DFT results

At the r2SCAN+rVV10 level, PdAgRbF6 (space group F-43m) shows a net magnetic moment of 0.00 μB per formula unit.

According to HSE06+D3, silver gallium ditelluride (AgGaTe2) (space group I-42d) has a net magnetic moment of 0.00 μB per formula unit.

At the PBE level, GdHO (space group F-43m) shows a net magnetic moment of 0.00 μB per formula unit.

At the HSE12s level, lanthanum cobalt phosphide oxide (LaCoPO) (space group P4/nmm) shows a net magnetic moment of 0.7 μB per formula unit.

At the r2SCAN level, TiCuAuIn (space group F-43m) shows a net magnetic moment of 0.00 μB per formula unit.

According to HSE06, TiV2O4 (space group Fd-3m) has a net magnetic moment of 0.00 μB per formula unit.

At the r2SCAN level, NpCd2Na3S6 (space group C2/m) shows a net magnetic moment of 0.00 μB per formula unit.

According to LDA, PtMnGe (space group P-6m2) has a net magnetic moment of 3.41 μB per formula unit.

According to PBE, Ba(OH)Cl·2H2O (space group P4/nmm) has a net magnetic moment of 0.00 μB per formula unit.

According to r2SCAN, InAg2Rh3 (space group P4/mmm) (remark: another spin order may be lower) has a net magnetic moment of 1.80 μB per formula unit.

At the r2SCAN+rVV10 level, vacancy-ordered double perovskite RuRb2Cl6 shows a net magnetic moment of 2.00 μB per formula unit.

At the LDA level, Mn3ZnS4 (space group Pm-3m) (remark: doubtful; another spin order may be lower) shows a net magnetic moment of 11.47 μB per formula unit.

According to PBEsol, Co2Au10InSn3 (space group Cm) (remark: another spin order may be lower) has a net magnetic moment of 2.45 μB per formula unit.

At the r2SCAN+rVV10 level, SnSb2Se3S (space group Immm) shows a net magnetic moment of 0.00 μB per formula unit.

According to r2SCANh, NaGaSe2 (space group I-42d) has a net magnetic moment of 0.00 μB per formula unit.

At the HSE12 level, CoAg3Cu2 (space group C2/m) (remark: another spin order may be lower) shows a net magnetic moment of 1.93 μB per formula unit.

At the RPBE level, Sn6Mn6Mg (space group P6/mmm) (remark: other calculations of this phase find no net moment) shows a net magnetic moment of 14.73 μB per formula unit.

At the TPSS level, Fe4AsP (space group P4mm) shows a net magnetic moment of 0.00 μB per formula unit.

At the HSE06 level, disilver selenide (Ag2Se) (space group Pnma) shows a net magnetic moment of 0.00 μB per formula unit.

According to r2SCAN+rVV10, MgSc2Te4 (space group R-3m) has a net magnetic moment of 0.00 μB per formula unit.

According to r2SCAN+U, InVO3 (space group Pbcm) has a net magnetic moment of 0.00 μB per formula unit.

According to r2SCAN, V8Sn (space group I4/mmm) has a net magnetic moment of 0.00 μB per formula unit.

At the r2SCAN level, CuBaP (space group P-6m2) shows a net magnetic moment of 0.00 μB per formula unit.

At the PBEsol level, Ru2LaKO6 (space group I-42m) (remark: another spin order may be lower) shows a net magnetic moment of 2.98 μB per formula unit.